ScPtPdIn (space group F-43m), -1.2% biaxial strain in the (111) plane
functional: PBEsol+DMFT
electronic specific heat coefficient: 4.408 mJ/(mol K²)

AuTi$_{3}$N (space group P6$_{3}$/mmc)
functional: PBEsol+DMFT
electronic specific heat coefficient: 16.435 mJ/(mol K²)

ordered Zr$_{2.5}$Ti$_{0.5}$Si$_{2}$ (space group P4/m)
functional: PBEsol+DMFT
electronic specific heat coefficient: 10.555 mJ/(mol K²)

Pb$_{2}$CuNi (space group P$\bar{3}$m1), on the lattice of NiCuSb2
functional: PBEsol+DMFT
electronic specific heat coefficient: 4.596 mJ/(mol K²)

GaTi$_{2}$Sc$_{2}$Ge (space group P4mm), 1 + 1 superlattice
functional: PBEsol+DMFT
electronic specific heat coefficient: 19.680 mJ/(mol K²)

FeMnB$_{8}$ (space group P2/m)
functional: PBEsol+DMFT
electronic specific heat coefficient: 15.56 mJ/(mol K²)

Cu$_{6}$SeS$_{3}$Cl$_{4}$ (space group R3)
functional: PBEsol+DMFT
electronic specific heat coefficient: 22.09 mJ/(mol K²)

RhTa, (001)-oriented film, about 11 Å thick ({0001} on the underlying hexagonal axes), with Cu for the outermost Rh
functional: PBEsol+DMFT
remark: doubtful: the cells may differ in a second way, such as a distortion that only some of them made, so their differences needn't come from the stated change
electronic specific heat coefficient: 4.528 mJ/(mol K²)

CoTeI (space group Pmmn), at 3 GPa
functional: PBEsol+DMFT
electronic specific heat coefficient: 4.095 mJ/(mol K²)

Ni$_{2}$MgSrSi$_{2}$ (space group P$\bar{3}$m1)
functional: PBEsol+DMFT
electronic specific heat coefficient: 6.684 mJ/(mol K²)

NiIrCaP$_{2}$(100) surface (space group I$\bar{4}$m2), 5.9 Å film
functional: PBEsol+DMFT
electronic specific heat coefficient: 7.520 mJ/(mol K²)

Pd$_{2}$Ni$_{2}$Si (space group Cmmm)
functional: PBEsol+DMFT
electronic specific heat coefficient: 10.600 mJ/(mol K²)